DFT results

With r2SCAN meta-GGA, we obtain for the C_N–Si_Al complex in wurtzite aluminum nitride a minimum computed energy of the pair at 3.08 Å relative to the pair at its shortest separation (total charge 0) of 0.86 eV, a minimum computed energy of the pair at 3.64 Å relative to the pair at its shortest separation (total charge 0) of 0.80 eV and a minimum computed energy of the pair at 4.37 Å relative to the pair at its shortest separation (total charge 0) of 0.79 eV.